scheelite-type KTcO4 (space group I41/a, No. 88) / r2SCAN+rVV10 / ρ_calc: 3.43 g/cc / energy relative to the most stable decomposition products: -154 meV atom⁻¹ / energy of cohesion: 5.03 eV per atom
AuInTe2 (space group Pbcn, No. 60) / r2SCAN+rVV10 / shortest Au–Te distance: 2.58 Å / shortest In–Te distance: 2.85 Å
TiIrSi (space group P-62m, No. 189) / DFT (r2SCAN) / product of resistivity and electron mean free path along the least favourable axis: 28.7 ×10⁻¹⁶ Ω m²
InTe-II, (111)-plane biaxial strain: +2.4% / TM / DOS near EF (about ±0.2 eV): 0.477 states/eV per atom / ⟨vF⟩: 9.397 10⁵ m/s / average in-plane stress (σxx + σyy)/2 (tensile > 0): 1.048 GPa
Ca2InSbN (space group P4/mmm) / DFT (r2SCAN) / average QTAIM charge of Ca: 1.42 e / average QTAIM charge of In: 0.54 e / average QTAIM charge of Sb: -1.66 e / average QTAIM charge of N: -1.72 e
K3Cu(CN)4 (space group R3c) / DFT (r2SCAN) / ordinary refractive index: 1.580 / refractive index for light polarized along the c axis: 1.571 [experiment: refractive index = 1.5215 (at 589 nm, in the basal plane), refractive index = 1.519 (at 589 nm, along c)]
BeSe (space group P63mc) / DFT (r2SCAN) / phononic thermal conductivity κph parallel to the crystallographic a axis at 300 K from the BTE at the r2SCAN level: 79.91 W/mK / b-axis lattice thermal conductivity at 300 K from the Boltzmann transport equation with r2SCAN: 79.91 W/mK / phonon thermal conductivity along the c axis at 300 K from r2SCAN Boltzmann transport calculations: 63.67 W/mK / MFP below which phonons contribute 50% of κ_lat at 300 K (r²SCAN, BTE): 117.5 nm / directionally averaged lattice thermal conductivity κl at 300 K for a monoisotopic composition (Peierls–Boltzmann equation, r2SCAN): 167.44 W/mK / four-phonon scattering rate of heat-carrying phonons normalized to their total rate at 300 K (Boltzmann equation, r2SCAN functional): 7.1 %
NaDySe2 (space group R-3m), As on Se's site / r2SCAN+rVV10 with HSE06 band edges (remark: further charges may be stable; 4f levels left out) / trap level Et − Ev (0/−): 1.03 eV / trap depth Ec − Et (0/−): 1.59 eV
Ti8C3N4 (space group C2/m, No. 12) / DFT (r2SCAN) / shear modulus G: 182 GPa / elastic modulus: 441 GPa / negative ratio of transverse to axial strain: 0.21 / ρ_calc: 5.08 g/cc / bulk modulus: 256 GPa / A^U: 0.01
Y2Sc3Pd4Si6 (space group Immm, No. 71) / DFT (r2SCAN) / first-neighbor distance r(Si–Si): 2.31 Å / shortest Pd–Si distance: 2.45 Å / shortest Sc–Si distance: 2.74 Å / shortest Y–Si distance: 2.82 Å
KMgFe(PO4)2 (space group P21/c) / r2SCAN+U / main component Vzz of the EFG tensor at K: -0.89 ×10²¹ V/m² / asymmetry parameter of the electric field gradient at K: 0.85 / modulus of the potassium nuclear quadrupole coupling e²Qq/h: 1.29 MHz / highest ν_NQR(K): 0.721 MHz / main component Vzz of the EFG tensor at Mg: -1.05 ×10²¹ V/m² / asymmetry parameter of the electric field gradient at Mg: 0.44
Zr3Ni4Sb2As2 (space group I-42m) / DFT (r2SCAN) / electron DOS mass mde: 0.60 m₀ / conduction band effective density of states Nc at 300 K: 1.2e+19 cm^-3 / spacing of the two lowest CBs: 0.06 eV / hole effective mass mh*: 1.1 m₀ / hole density-of-states effective mass: 2.0 m₀ / valence-band effective DOS at 300 K: 7.2e+19 cm^-3
BaS3 (space group P-421m, No. 113), fluorine-on-sulfur substitution, on the 4e position, fractional coordinates 0.18, 0.68, 0.48 / r2SCAN+rVV10 with HSE06 band edges / no. of unpaired e⁻ (charge +1): 0.00 / no. of unpaired e⁻ (charge 0): 1 / no. of unpaired e⁻ (charge -1): 0.00
Ca3Mg4Cu2 (space group C2/m, No. 12) / DFT (r2SCAN) / main component Vzz of the EFG tensor at Cu: -1.42 ×10²¹ V/m² / asymmetry parameter of the electric field gradient at Cu: 0.36 / modulus of the copper nuclear quadrupole coupling e²Qq/h: 7.54 MHz / highest ν_NQR(Cu): 3.85 MHz
Sc5Hf5Si6 (space group Amm2, No. 38) / DFT (r2SCAN) / enthalpy of formation: -0.77 eV per atom
TaNi2Te3 (space group P21/m, No. 11) / r2SCAN+rVV10 / interlayer distance in the bulk crystal: 6.95 Å / minimum interatomic separation between neighbouring layers: 3.88 Å
Li2IBr (space group P3m1) / r2SCAN+rVV10 / energy above the ground-state hull: 19 meV atom⁻¹ / energy of cohesion: 3.08 eV per atom / ρ_calc: 3.25 g/cc / formation energy per atom including spin-orbit coupling: -1.522 eV per atom
MgRh2Cu (space group P4/mmm, No. 123) / DFT (r2SCAN) / site-resolved magnetic moment (Rh): 0.38 μ_B / site-resolved magnetic moment (Cu): 0.18 μ_B
BaSrRh2In4 (space group Amm2) / DFT (r2SCAN) / width of the hyperbolic region: 0.00 eV / mean imaginary part of the interband dielectric function from 800 to 2500 nm: 30
KNbOCl4 (space group C2, No. 5) / r2SCAN+rVV10 / shortest Nb–O distance: 1.76 Å / shortest Nb–Cl distance: 2.39 Å / shortest K–Cl distance: 3.16 Å
ZnAl5 (space group P4/mmm, No. 123) / DFT (r2SCAN) / second-order elastic constant C11: 153 GPa / second-order elastic constant C12: 64.3 GPa / second-order elastic constant C13: 65.6 GPa / second-order elastic constant C33: 137 GPa / second-order elastic constant C44: 40.8 GPa / second-order elastic constant C66: 41.6 GPa
Cs2RbCeF6 (space group P21/c) / r2SCAN+U / saturation magnetic polarisation Js: 0.049 T
MgNi2(SeO3)2Cl2 (space group C2/m) / r2SCAN+U / energy above the ground-state hull: 66 meV atom⁻¹ / ρ_calc: 4.13 g/cc
BaMgPt2Al (space group I-4m2, No. 119) / DFT (r2SCAN) / shear modulus G: 27.7 GPa / elastic modulus: 74.3 GPa / negative ratio of transverse to axial strain: 0.34 / ρ_calc: 8.84 g/cc / bulk modulus: 77.9 GPa / A^U: 0.20
BaPd2P4 (space group I4/mmm, No. 139), CB electrons / r2SCAN+SOC (remark: The undoped crystal's own electrons and holes change the coefficient by 10 μV/K or more up to 10²¹ per cm³ at 300 K, up to 10²¹ at 600 K and up to 10²¹ at 900 K, and the second set's often at heavier doping and lower temperature too. Those values, of which some even have their sign reversed, hang on the overlap, and on giving electrons and holes the same relaxation time. r2SCAN can close a real gap. HSE06 gives these bands no gap) / S (900 K, doping 1e+18 cm⁻³): 30 μV K⁻¹ / S (900 K, doping 1e+19 cm⁻³): 30 μV K⁻¹ / S (900 K, doping 1e+20 cm⁻³): 29 μV K⁻¹ / S (900 K, doping 1e+21 cm⁻³): 8 μV K⁻¹
Li2Tl (space group Cmcm, No. 63) / Ziman's formula (on r2SCAN's electron-phonon coupling, with PBEsol's spin-orbit correction) / temperature coefficient of the phonon-limited resistivity at 300 K (r2SCAN, with any spin-orbit correction): 0.359 % per K
Co3O2F4 (space group P-1, No. 2) / hybrid DFT (HSE06) / size of the largest magnetic moment inside any oxygen atomic sphere: 0.32 μ_B / size of the largest magnetic moment inside any fluorine atomic sphere: 0.11 μ_B
Y4CBi2 (space group I4/mmm, No. 139) / r2SCAN+rVV10 / mean atoms-in-molecules (AIM) basin volume for Y: 17.6 Å³ / mean atoms-in-molecules (AIM) basin volume for C: 18.2 Å³ / mean atoms-in-molecules (AIM) basin volume for Bi: 48.0 Å³
Sc6RhAl5 (space group Cmmm) / DFT (r2SCAN) / lightness (L*): 79 / a* (CIELAB colour): 0.00 / b* (CIELAB color): 4 / chroma C*: 4
K2CrH2F8 (space group P21/c, No. 14) / r2SCAN+U / avg. spin mag. moment per Cr (own + induced): 2 μ_B
BiAs2S4 (space group P1, No. 1) / r2SCAN+rVV10 and r2SCAN / Fröhlich coupling constant α for holes: 1.73 / Eb (hole polaron): 37 meV / polaron-renormalised hole mass: 1.3 m₀ / effective longitudinal optical phonon frequency: 21 meV
ScVO2(SeO3)2 (space group P21/c), interstitial V, in the growth that favours it most / r2SCAN with HSE06 band edges / E_form at the VBM (q = -1): 7.74 eV